{"formula": "VBiSr₂O₆", "sg": "No. 36", "xc": "r2SCAN with the gap of HSE06, with independent particles", "film extinction coefficient at 248 nm": 0.17, "refractive index n of the film at 248 nm": 2.59}